Simulation summary

| crystal | space group | method | remark | alloy formation enthalpy from the Immm parent compounds Pb$_{2}$SnSe$_{2}$Te and Cd$_{2}$SnSe$_{2}$Te [meV per atom] |
|---|---|---|---|---|
| CdPbSnSe2Te | Imm2 | r2SCAN | doubtful: the cell and its end members may not have kept one structure | 8.043 |